1. delafossite AgCrO2: GW (G0W0 from r2SCAN) calculated E_g 2.5 eV; vs experimental value: band gap 1.68 eV
2. Ga2Al2PBi3 (P3m1): PBE0 (remark: doubtful: the k-mesh, or the interpolation on it, may be too coarse) calculated E_g 0.5 eV
3. PbCd2Ni6Te3O18 (P63/m): HSE06 calculated E_g 3.5 eV
4. KTlZnI4 (P21/m): r2SCAN+rVV10 calculated E_g 3.3 eV
5. PdZnO2 (R-3m): MS-B86bl calculated E_g 0.0 eV
6. Ra2MnF6 (P-3m1): HSE06 calculated E_g 5.4 eV
7. Ca2CrO4 (I4/mmm): PBEsol+DMFT calculated E_g 0.0 eV
8. HfO2 (Fm-3m), on the lattice of NpO2: PBEsol+SOC calculated E_g 3.3 eV; vs experimental value: unstrained HfO2 (phase not stated): band gap 5.9 eV
9. normal spinel MgAl2O4: PBE0 calculated E_g 7.9 eV
10. AgInSTe (I212121): evGW0@r2SCAN calculated E_g 1.0 eV
11. Ba2Ca6Zn3Ag (I4mm): HISS calculated E_g 0.0 eV
12. KAg2LaCl6 (R3): HSE06 calculated E_g 3.9 eV
13. CuAu-I InAlAs2: GW (G0W0 from r2SCAN) calculated E_g 1.7 eV
14. NaAg2PdCl8 (P2/m): HSE06 calculated E_g 0.0 eV
15. Ag3Co3Al (R3m), no spin: r2SCAN calculated E_g 0.0 eV
16. kyanite (Al2SiO5) (P-1): HSE06 calculated E_g 7.7 eV; vs experimental value: band gap 9.4 eV (kyanite, 300 K, normal-incidence specular reflectance)
17. AgHgSe (C2/m): r2SCAN+rVV10 calculated E_g 0.8 eV
18. MgCu2GeTe4 (I-42m), +1.5% biaxial strain in the (001) plane: B1WC calculated E_g 0.9 eV
19. Pb6Ge4Se4TeS5 (Pm): HSE06 calculated E_g 0.8 eV
20. Nb3V8S21 (P-3): HSE06 calculated E_g 0.4 eV
21. PdZn3 (I4/mmm): HSE03+SOC calculated E_g 0.0 eV
22. AuScSnS3 (Pnma): HSE06 calculated E_g 0.6 eV
23. Ni24Ru3OsZn4 (Pm-3m): r2SCAN calculated E_g 0.0 eV
24. C10H10N4PtS4 (P-1): HSE06 calculated E_g 0.9 eV
25. α-GeSe (Pnma): HSE06 calculated E_g 1.1 eV; vs experimental value: band gap 1.16 eV (orthorhombic)
26. L12 Fe3Al: HSE06 calculated E_g 0.0 eV; vs experimental value: Fe3Al (Fm-3m): band gap 0 eV (metallic, no gap)
27. tetragonal BiOI (P4/nmm), on the r2SCAN+rVV10 structure: B3LYP (remark: it relaxed far from the starting structure) calculated E_g 2.7 eV; vs experimental value: band gap 1.7 eV (matlockite, approximate value)
28. GeV4Te4S4 (F-43m): HSE06 calculated E_g 0.3 eV
29. AsSeS (P2_1): HSE06 calculated E_g 2.0 eV
30. BaGe7N10 (Pc): HSE06 calculated E_g 3.9 eV
31. Cr2SnF8 (P-1): HSE06 calculated E_g 3.9 eV
32. AlSi2As (R3m): DD-r2SCANH with spin-orbit coupling calculated E_g 1.3 eV